Simulation summary

BaSi2O5 (C2/c), Al on Si's site, site 8f at 0.24 0.38 0.18, in the growth that favours it most by r²SCAN with HSE06 band edges → formation energy with Fermi level at valence band top (charge +1) 2.48 eV, formation energy with Fermi level at valence band top (charge 0) 2.27 eV, formation energy with Fermi level at valence band top (charge -1) 3.94 eV
CuIn2GeO6 (P1) by r2SCAN → elastic constant (C44) 59.1 GPa, elastic constant (C55) 62.8 GPa, elastic constant (C66) 79.1 GPa, elastic constant (C14) -3.5 GPa, elastic constant (C15) -9.1 GPa, elastic constant (C16) 24.1 GPa
K3EuSi3O8(OH)2 (Pnma) by r2SCAN → elastic constant (C44) 17.5 GPa, elastic constant (C55) 28.5 GPa, elastic constant (C66) 28.5 GPa
potassium palladium selenide K2PdSe2 (Immm), T = 300 K by r²SCAN+rVV10 → median speed (heat carriers along the best direction) 2.1 km/s, median lifetime (heat carriers along the best direction) 7.0 ps
GaGeSe (R-3m), holes by HSE06 + SOC → Seebeck coefficient at 900 K (doping 1e+18 per cm³) 589 μV/K, Seebeck coefficient at 900 K (doping 1e+19 per cm³) 401 μV/K, Seebeck coefficient at 900 K (doping 1e+20 per cm³) 214 μV/K, Seebeck coefficient at 900 K (doping 1e+21 per cm³) 78 μV/K
ordered BeZnSe1.5Te0.5 (R3m) by HSE06 → calculated band gap 1.90 eV
Na4PbCe3S8 (R-3m) by r2SCAN → plasma frequency 0.13 eV, rms Fermi velocity 0.10 ×10⁵ m/s, resistivity times mean free path 394 ×10⁻¹⁶ Ω m², lowest plasma frequency 0.02 eV, highest plasma frequency 0.16 eV, resistivity times mean free path along best axis 270 ×10⁻¹⁶ Ω m²
LaCoRh2B (P4/mmm) by r2SCAN → field gradient Vzz (Co) -8.77 ×10²¹ V/m², field gradient's asymmetry (Co) 0.00, quadrupole coupling size (Co) 89.1 MHz, highest NQR line (Co) 19.1 MHz, field gradient Vzz (Rh) -7.93 ×10²¹ V/m², field gradient's asymmetry (Rh) 0.13